Calculated properties

* ordered In$_{0.25}$Al$_{0.75}$Sb [#215]: r2SCAN and r2SCAN+rVV10 (remark: signs depend on the cell's orientation) optical-phonon contribution to the Pockels tensor element r$_{41}$ 0.55 pm/V
* CrCo2Ni6 [Fmmm]: r2SCAN with spin–orbit coupling orbital moment of Cr for c-axis magnetisation -0.004 μ_B, orbital moment of Co for c-axis magnetisation 0.077 μ_B, m$_{orb}$(Co) for M ∥ b 0.069 μ_B
* RbSr2TaO5 [Immm]: r2SCAN a-axis length 4.017 Å, b-axis length 6.286 Å, lattice constant c 11.46 Å, density ρ 5.986 g cm⁻³, mean nearest-neighbour distance 2.222 Å
* RbCu$_{2}$VS$_{4}$ [#40], Si at the vanadium position: r2SCAN with HSE06 band edges (remark: further charges may be stable) no-phonon line energy for electron trapping by the defect in charge state 0 1.35 eV, reorganization energy for electron capture by the q = 0 defect 0.13 eV, luminescence peak if a centre of charge 0 captures an electron radiatively 1.22 eV, emission FWHM at room temperature for electron capture in charge state 0 0.19 eV